Simulation summary

Compound  Symmetry  Theory  Cell volume (hexagonal axes, 30 atoms) [Å³]
Al1 Ga1 In2 O6  R3, rhombohedral  DFT (PBE)  330.0